Computed values

Within rVV10, Sr2TeI2 (P-3m1) is found to have a lowest ω_opt(Γ) (< 0 if imaginary) of 45.29 cm⁻¹.
Within optPBE-vdW, antiperovskite Sr3SnO (uniaxial [001] strain of +1.6%, laterally clamped) is found to have a lowest ω_opt(Γ) (< 0 if imaginary) of 70.44 cm⁻¹.
tetragonal Ir5Pt3 (P4/mmm) (at a pressure of 2.5 GPa) was studied in HSE06 hybrid DFT, where its lowest ω_opt(Γ) (< 0 if imaginary) equals 50.43 cm⁻¹.
rhombohedral RbSe3Br (R3m) was studied in MACE-MPA-0 (machine-learned potential), where its lowest ω_opt(Γ) (< 0 if imaginary) equals -35.97 cm⁻¹.
triclinic AuGaTe2 (P1) (-1% (001) biaxial strain) was studied in rVV10, where its lowest ω_opt(Γ) (< 0 if imaginary) equals 24.10 cm⁻¹.
rhombohedral SrTaN2 (R-3m) was studied in r2SCAN meta-GGA, where its lowest ω_opt(Γ) (< 0 if imaginary) equals 106.9 cm⁻¹.
Within GGA-PBEsol, PdCuZn2 (Fm-3m) is found to have a lowest ω_opt(Γ) (< 0 if imaginary) of 134.1 cm⁻¹.
cubic Lu3YO (Pm-3m) (at a pressure of 0.5 GPa) was studied in HSE12s, where its lowest ω_opt(Γ) (< 0 if imaginary) equals 77.95 cm⁻¹.
monoclinic LaYTl2S4 (P2/m) ((001)-plane biaxial strain: +2.4%, cell clamped out of plane) was studied in GGA-PBEsol, where its lowest ω_opt(Γ) (< 0 if imaginary) equals 24.76 cm⁻¹, its average electronic part of the relative permittivity equals 7.169 and its orientationally averaged refractive index in the long-wavelength limit equals 2.677.
trigonal Ta2TiCo9 (P-3m1) (-3% (0001) biaxial strain) was studied in EAM (force field), where its lowest ω_opt(Γ) (< 0 if imaginary) equals 84.97 cm⁻¹.
Ga3Al2P4Sb (R3m) was studied in GFN1-xTB (tight binding), where its lowest ω_opt(Γ) (< 0 if imaginary) equals 27.75 cm⁻¹.
Within MACE-MPA-0 (machine-learned potential), hexagonal NaTaO2 (P6_3/mmc) is found to have a lowest ω_opt(Γ) (< 0 if imaginary) of 63.90 cm⁻¹.
hexagonal BaTe (P6_3/mmc) was studied in GGA-PBEsol, where its lowest ω_opt(Γ) (< 0 if imaginary) equals 68.01 cm⁻¹, its isotropic average of the lattice thermal conductivity tensor at room temperature equals 3.918 W/(m K), its κph(300 K) perpendicular to the c axis equals 3.227 W/(m K), its lattice thermal conductivity in the c direction at room temperature equals 5.300 W/(m K) and its average κL at room temperature (isotopically pure) equals 3.978 W/(m K).
Within PET-OMat-S+D3(BJ) (machine-learned potential), rhombohedral AgSnP (R3m) is found to have a lowest ω_opt(Γ) (< 0 if imaginary) of 49.02 cm⁻¹.
ZrIn3 (I4/mmm) (+2.4% biaxial strain in the (001) plane) was studied in GGA-PBEsol, where its lowest ω_opt(Γ) (< 0 if imaginary) equals 76.35 cm⁻¹.
Within r2SCAN+rVV10, GeSe (I4/mmm) (at 2 GPa) is found to have a lowest ω_opt(Γ) (< 0 if imaginary) of -86.14 cm⁻¹.